First-principles data

Q: What does r²SCAN with spin–orbit coupling give for holes in TlCu3Se2 (C2/m) (remark: The undoped crystal's own electrons and holes change the coefficient by 10 μV/K or more up to 10¹⁹ per cm³ at 300 K, up to 10²⁰ at 600 K and up to 10²⁰ at 900 K, and the second set's often at heavier doping and lower temperature too. Those values, of which some even have their sign reversed, hang on the gap, and on giving electrons and holes the same relaxation time. r2SCAN usually makes a gap too narrow. HSE06 gives these bands a gap of 0.62 eV)?
A: The Seebeck coefficient at 600 K (doping 1e+18 per cm³) is -77 μV/K, the Seebeck coefficient at 600 K (doping 1e+19 per cm³) is -10 μV/K, the Seebeck coefficient at 600 K (doping 1e+20 per cm³) is 203 μV/K and the Seebeck coefficient at 600 K (doping 1e+21 per cm³) is 93 μV/K.

Task: estimate the HSE06 with spin–orbit coupling result for p-type carriers in LiSbO$_{3}$ (lithium antimonate) (Pnna).
Answer: Seebeck coefficient at 600 K (doping 1e+18 per cm³) 728 μV/K, Seebeck coefficient at 600 K (doping 1e+19 per cm³) 530 μV/K, Seebeck coefficient at 600 K (doping 1e+20 per cm³) 333 μV/K and Seebeck coefficient at 600 K (doping 1e+21 per cm³) 149 μV/K

Q: What does HSE06 with spin–orbit coupling give for electrons in MgZnO2 (I-42d)?
A: The Seebeck coefficient at 600 K (doping 1e+18 per cm³) is -438 μV/K, the Seebeck coefficient at 600 K (doping 1e+19 per cm³) is -245 μV/K and the Seebeck coefficient at 600 K (doping 1e+20 per cm³) is -88 μV/K.

Q: What does r²SCAN with spin–orbit coupling give for n-type conduction in Cd$_{2}$HgS$_{3}$ (Cc)?
A: The Seebeck coefficient at 600 K (doping 1e+18 per cm³) is -314 μV/K, the Seebeck coefficient at 600 K (doping 1e+19 per cm³) is -141 μV/K and the Seebeck coefficient at 600 K (doping 1e+20 per cm³) is -47 μV/K.

Q: What does r²SCAN with spin–orbit coupling give for p-type carriers in Cu$_{5}$YBa$_{2}$S$_{6}$ (C2/m) (remark: The undoped crystal's own electrons and holes change the coefficient by 10 μV/K or more up to 10¹⁸ per cm³ at 900 K, and the second set's often at heavier doping and lower temperature too. Those values hang on the gap, and on giving electrons and holes the same relaxation time. r2SCAN usually makes a gap too narrow. HSE06 gives these bands a gap of 1.83 eV)?
A: The Seebeck coefficient at 600 K (doping 1e+18 per cm³) is 630 μV/K, the Seebeck coefficient at 600 K (doping 1e+19 per cm³) is 432 μV/K, the Seebeck coefficient at 600 K (doping 1e+20 per cm³) is 243 μV/K and the Seebeck coefficient at 600 K (doping 1e+21 per cm³) is 99 μV/K.

Task: estimate the r²SCAN with spin–orbit coupling result for p-type carriers in La$_{4}$N$_{2}$S$_{3}$ (C2/m).
Answer: Seebeck coefficient at 600 K (doping 1e+18 per cm³) 714 μV/K, Seebeck coefficient at 600 K (doping 1e+19 per cm³) 516 μV/K, Seebeck coefficient at 600 K (doping 1e+20 per cm³) 322 μV/K and Seebeck coefficient at 600 K (doping 1e+21 per cm³) 152 μV/K

Task: estimate the HSE06 with spin–orbit coupling result for n-type conduction in TaLaBa$_{2}$O$_{6}$ (C2/m).
Answer: Seebeck coefficient at 600 K (doping 1e+18 per cm³) -667 μV/K, Seebeck coefficient at 600 K (doping 1e+19 per cm³) -469 μV/K, Seebeck coefficient at 600 K (doping 1e+20 per cm³) -275 μV/K and Seebeck coefficient at 600 K (doping 1e+21 per cm³) -119 μV/K

Q: What does HSE06 with spin–orbit coupling give for n-type conduction in PdBr$_{2}$ (palladium(II) bromide) (C2/c)?
A: The Seebeck coefficient at 600 K (doping 1e+18 per cm³) is -639 μV/K, the Seebeck coefficient at 600 K (doping 1e+19 per cm³) is -441 μV/K, the Seebeck coefficient at 600 K (doping 1e+20 per cm³) is -252 μV/K and the Seebeck coefficient at 600 K (doping 1e+21 per cm³) is -107 μV/K.

Q: What does HSE06 with spin–orbit coupling give for holes in rhombohedral LaAlO3 (R-3c)?
A: The Seebeck coefficient at 600 K (doping 1e+18 per cm³) is 830 μV/K, the Seebeck coefficient at 600 K (doping 1e+19 per cm³) is 632 μV/K, the Seebeck coefficient at 600 K (doping 1e+20 per cm³) is 435 μV/K and the Seebeck coefficient at 600 K (doping 1e+21 per cm³) is 243 μV/K.

Task: estimate the r²SCAN with spin–orbit coupling result for p-type carriers in CaCN$_{2}$ (calcium cyanamide) (R$\bar{3}$m).
Answer: Seebeck coefficient at 600 K (doping 1e+18 per cm³) 674 μV/K, Seebeck coefficient at 600 K (doping 1e+19 per cm³) 476 μV/K, Seebeck coefficient at 600 K (doping 1e+20 per cm³) 282 μV/K and Seebeck coefficient at 600 K (doping 1e+21 per cm³) 116 μV/K

Task: estimate the HSE06 with spin–orbit coupling result for p-type carriers in Ta$_{2}$SnO$_{6}$ (C2/c).
Answer: Seebeck coefficient at 600 K (doping 1e+18 per cm³) 638 μV/K, Seebeck coefficient at 600 K (doping 1e+19 per cm³) 440 μV/K, Seebeck coefficient at 600 K (doping 1e+20 per cm³) 245 μV/K and Seebeck coefficient at 600 K (doping 1e+21 per cm³) 79 μV/K

Q: What does HSE06 with spin–orbit coupling give for n-type conduction in Se$_{2}$O$_{5}$ (diselenium pentoxide) (P2$_{1}$/c)?
A: The Seebeck coefficient at 600 K (doping 1e+18 per cm³) is -740 μV/K, the Seebeck coefficient at 600 K (doping 1e+19 per cm³) is -541 μV/K, the Seebeck coefficient at 600 K (doping 1e+20 per cm³) is -344 μV/K and the Seebeck coefficient at 600 K (doping 1e+21 per cm³) is -152 μV/K.

Task: estimate the HSE06 with spin–orbit coupling result for electrons in ScInO3 (P63/mmc).
Answer: Seebeck coefficient at 600 K (doping 1e+18 per cm³) -438 μV/K, Seebeck coefficient at 600 K (doping 1e+19 per cm³) -245 μV/K and Seebeck coefficient at 600 K (doping 1e+20 per cm³) -91 μV/K

Task: estimate the HSE06 with spin–orbit coupling result for p-type carriers in ordered Mg$_{0.5}$Cd$_{0.5}$S (P$\bar{4}$m2).
Answer: Seebeck coefficient at 600 K (doping 1e+18 per cm³) 717 μV/K, Seebeck coefficient at 600 K (doping 1e+19 per cm³) 519 μV/K, Seebeck coefficient at 600 K (doping 1e+20 per cm³) 326 μV/K and Seebeck coefficient at 600 K (doping 1e+21 per cm³) 159 μV/K

Q: What does r²SCAN with spin–orbit coupling give for n-type conduction in MgCaSrAs$_{2}$ (Cmc2$_{1}$)?
A: The Seebeck coefficient at 600 K (doping 1e+18 per cm³) is -488 μV/K, the Seebeck coefficient at 600 K (doping 1e+19 per cm³) is -293 μV/K, the Seebeck coefficient at 600 K (doping 1e+20 per cm³) is -123 μV/K and the Seebeck coefficient at 600 K (doping 1e+21 per cm³) is -52 μV/K.

Q: What does HSE06 with spin–orbit coupling give for n-type conduction in Ga$_{13}$Nb$_{5}$ (Cmmm)?
A: The Seebeck coefficient at 600 K (doping 1e+18 per cm³) is 18 μV/K, the Seebeck coefficient at 600 K (doping 1e+19 per cm³) is 18 μV/K, the Seebeck coefficient at 600 K (doping 1e+20 per cm³) is 18 μV/K and the Seebeck coefficient at 600 K (doping 1e+21 per cm³) is 18 μV/K.

Task: estimate the DFT-HSE06 result for holes in SmB3O6 (C2/c).
Answer: Seebeck coefficient at 600 K (doping 1e+18 per cm³) 736 μV/K, Seebeck coefficient at 600 K (doping 1e+19 per cm³) 538 μV/K, Seebeck coefficient at 600 K (doping 1e+20 per cm³) 342 μV/K and Seebeck coefficient at 600 K (doping 1e+21 per cm³) 159 μV/K

Q: What does r²SCAN with spin–orbit coupling give for electrons in AgSc(SO4)2 (C2/m)?
A: The Seebeck coefficient at 600 K (doping 1e+18 per cm³) is -752 μV/K, the Seebeck coefficient at 600 K (doping 1e+19 per cm³) is -554 μV/K, the Seebeck coefficient at 600 K (doping 1e+20 per cm³) is -356 μV/K and the Seebeck coefficient at 600 K (doping 1e+21 per cm³) is -165 μV/K.

Task: estimate the r²SCAN with spin–orbit coupling result for n-type conduction in cristobalite-type boron arsenate.
Answer: Seebeck coefficient at 600 K (doping 1e+18 per cm³) -530 μV/K, Seebeck coefficient at 600 K (doping 1e+19 per cm³) -333 μV/K, Seebeck coefficient at 600 K (doping 1e+20 per cm³) -152 μV/K and Seebeck coefficient at 600 K (doping 1e+21 per cm³) -43 μV/K

Q: What does HSE06 with spin–orbit coupling give for holes in AlSO4F (C2/c)?
A: The Seebeck coefficient at 600 K (doping 1e+18 per cm³) is 780 μV/K, the Seebeck coefficient at 600 K (doping 1e+19 per cm³) is 582 μV/K, the Seebeck coefficient at 600 K (doping 1e+20 per cm³) is 385 μV/K and the Seebeck coefficient at 600 K (doping 1e+21 per cm³) is 196 μV/K.

Q: What does HSE06 with spin–orbit coupling give for holes in Ir2TaScSb2 (Pmn21)?
A: The Seebeck coefficient at 600 K (doping 1e+18 per cm³) is 565 μV/K, the Seebeck coefficient at 600 K (doping 1e+19 per cm³) is 367 μV/K, the Seebeck coefficient at 600 K (doping 1e+20 per cm³) is 177 μV/K and the Seebeck coefficient at 600 K (doping 1e+21 per cm³) is 57 μV/K.

Q: What does HSE06 with spin–orbit coupling give for n-type conduction in MoO$_{3}$ (molybdenum trioxide) (Cmcm)?
A: The Seebeck coefficient at 600 K (doping 1e+18 per cm³) is -675 μV/K, the Seebeck coefficient at 600 K (doping 1e+19 per cm³) is -477 μV/K, the Seebeck coefficient at 600 K (doping 1e+20 per cm³) is -281 μV/K and the Seebeck coefficient at 600 K (doping 1e+21 per cm³) is -98 μV/K.

Q: What does r²SCAN with spin–orbit coupling give for p-type carriers in monoclinic cadmium hydroxide?
A: The Seebeck coefficient at 600 K (doping 1e+18 per cm³) is 854 μV/K, the Seebeck coefficient at 600 K (doping 1e+19 per cm³) is 655 μV/K, the Seebeck coefficient at 600 K (doping 1e+20 per cm³) is 457 μV/K and the Seebeck coefficient at 600 K (doping 1e+21 per cm³) is 261 μV/K.

Q: What does r²SCAN with spin–orbit coupling give for electrons in SrWN3 (P1) (remark: The undoped crystal's own electrons and holes change the coefficient by 10 μV/K or more up to 10¹⁸ per cm³ at 900 K, and the second set's often at heavier doping and lower temperature too. Those values hang on the gap, and on giving electrons and holes the same relaxation time. r2SCAN usually makes a gap too narrow. HSE06 gives these bands a gap of 1.92 eV)?
A: The Seebeck coefficient at 600 K (doping 1e+18 per cm³) is -678 μV/K, the Seebeck coefficient at 600 K (doping 1e+19 per cm³) is -479 μV/K, the Seebeck coefficient at 600 K (doping 1e+20 per cm³) is -283 μV/K and the Seebeck coefficient at 600 K (doping 1e+21 per cm³) is -100 μV/K.

Q: What does r²SCAN with spin–orbit coupling give for p-type carriers in Ge$_{4}$As$_{2}$Te$_{7}$ (R$\bar{3}$m) (remark: The undoped crystal's own electrons and holes change the coefficient by 10 μV/K or more up to 10¹⁸ per cm³ at 300 K, up to 10¹⁹ at 600 K and up to 10²⁰ at 900 K, and the second set's often at heavier doping and lower temperature too. Those values hang on the gap, and on giving electrons and holes the same relaxation time. r2SCAN can close a real gap)?
A: The Seebeck coefficient at 600 K (doping 1e+20 per cm³) is 163 μV/K and the Seebeck coefficient at 600 K (doping 1e+21 per cm³) is 61 μV/K.

Q: What does HSE06 with spin–orbit coupling give for electrons in BaSb2F12 (P-1)?
A: The Seebeck coefficient at 600 K (doping 1e+18 per cm³) is -549 μV/K, the Seebeck coefficient at 600 K (doping 1e+19 per cm³) is -352 μV/K, the Seebeck coefficient at 600 K (doping 1e+20 per cm³) is -168 μV/K and the Seebeck coefficient at 600 K (doping 1e+21 per cm³) is -40 μV/K.

Q: What does r²SCAN with spin–orbit coupling give for electrons in Hg2SnSiAs4 (I-4) (remark: The undoped crystal's own electrons and holes change the coefficient by 10 μV/K or more up to 10¹⁸ per cm³ at 300 K, up to 10¹⁸ at 600 K and up to 10¹⁹ at 900 K, and the second set's often at heavier doping and lower temperature too. Those values hang on the gap, and on giving electrons and holes the same relaxation time. r2SCAN usually makes a gap too narrow)?
A: The Seebeck coefficient at 600 K (doping 1e+18 per cm³) is -53 μV/K and the Seebeck coefficient at 600 K (doping 1e+19 per cm³) is -72 μV/K.

Q: What does r²SCAN with spin–orbit coupling give for n-type conduction in SeS (selenium monosulfide) (C2)?
A: The Seebeck coefficient at 600 K (doping 1e+18 per cm³) is -644 μV/K, the Seebeck coefficient at 600 K (doping 1e+19 per cm³) is -447 μV/K, the Seebeck coefficient at 600 K (doping 1e+20 per cm³) is -258 μV/K and the Seebeck coefficient at 600 K (doping 1e+21 per cm³) is -111 μV/K.

Task: estimate the HSE06 with spin–orbit coupling result for n-type conduction in orthorhombic distrontium silicide (Pnma).
Answer: Seebeck coefficient at 600 K (doping 1e+18 per cm³) -444 μV/K, Seebeck coefficient at 600 K (doping 1e+19 per cm³) -253 μV/K, Seebeck coefficient at 600 K (doping 1e+20 per cm³) -108 μV/K and Seebeck coefficient at 600 K (doping 1e+21 per cm³) -79 μV/K

Q: What does r²SCAN with spin–orbit coupling give for n-type conduction in ZnSr$_{2}$Te$_{2}$F$_{2}$ (P$\bar{4}$m2)?
A: The Seebeck coefficient at 600 K (doping 1e+18 per cm³) is -443 μV/K, the Seebeck coefficient at 600 K (doping 1e+19 per cm³) is -254 μV/K, the Seebeck coefficient at 600 K (doping 1e+20 per cm³) is -131 μV/K and the Seebeck coefficient at 600 K (doping 1e+21 per cm³) is -114 μV/K.

Q: What does HSE06 with spin–orbit coupling give for p-type carriers in Zn$_{3}$YN$_{3}$ (P6$_{3}$/mmc)?
A: The Seebeck coefficient at 600 K (doping 1e+18 per cm³) is 641 μV/K, the Seebeck coefficient at 600 K (doping 1e+19 per cm³) is 443 μV/K, the Seebeck coefficient at 600 K (doping 1e+20 per cm³) is 249 μV/K and the Seebeck coefficient at 600 K (doping 1e+21 per cm³) is 75 μV/K.

Q: What does r²SCAN with spin–orbit coupling give for p-type carriers in ordered SrSe$_{0.8}$S$_{0.2}$ (I4/mmm)?
A: The Seebeck coefficient at 600 K (doping 1e+18 per cm³) is 592 μV/K, the Seebeck coefficient at 600 K (doping 1e+19 per cm³) is 394 μV/K, the Seebeck coefficient at 600 K (doping 1e+20 per cm³) is 206 μV/K and the Seebeck coefficient at 600 K (doping 1e+21 per cm³) is 78 μV/K.